At the r2SCAN level, Ni5Ge3 (C2/c) shows a volume of 12.1 Å³ per atom.